Simulation summary

Compound & Space group & Case & Method & Result \\
\hline
NiMnTe2 & P-3m1 & - & r2SCAN meta-GGA & formation energy per atom -0.32 eV per atom \\
ScInN2 & P4/mmm, #123 & +1.2% shear deformation between [001] and [110] & DFT (PBEsol) & bulk modulus K 195 GPa \\
half-Heusler HfPtGe & - & uniaxially strained by +2.4% along [001] & DFT (PBEsol) & directional harmonic mean hole mass ⟨1/m_h*⟩⁻¹ 0.301 m₀; G_H 64.76 GPa; Young's modulus E in the Hill approximation 171.1 GPa; elastic strain energy 3.976 meV/atom; uniaxial stress σ (positive in tension) 2.948 GPa; polycrystalline Poisson's ratio ν (Hill average) 0.321 \\
K6Co4O11 & C2/m, #12 & - & r²SCAN+U & shear modulus G 18 GPa; Young's modulus (Y) 46 GPa \\